DFT results

Mg3Na4Sb2O10 (No. 2) | r2SCAN | volume of the conventional unit cell (Z = 1) 221.7 Å³
PtCa2N2 (No. 139) | LDA | volume of the conventional unit cell 150.5 Å³ | number of atoms in the cell 10
InNi2YLu (No. 38) | PBEsol | volume of the conventional unit cell (10 atoms) 191.4 Å³
Ni3Ge (No. 225) | PBEsol | volume of the conventional unit cell 176.3 Å³ | number of formula units Z 4
GeGa (No. 119) | PBE | volume of the conventional unit cell (4 atoms) 76.93 Å³
Ga2In2N3As (No. 156) | PET-OMAD-S (machine-learned potential) | volume of the conventional unit cell 128.0 Å³ | number of atoms in the cell 8
NiAs-type BiNi (No. 194) | PBEsol | volume of the conventional unit cell (Z = 2) 75.50 Å³
C3H7CdNO6 (Pna21) | r²SCAN+rVV10 | volume of the conventional unit cell 694.8 Å³ | number of formula units Z 4 | volume per atom 9.650 Å³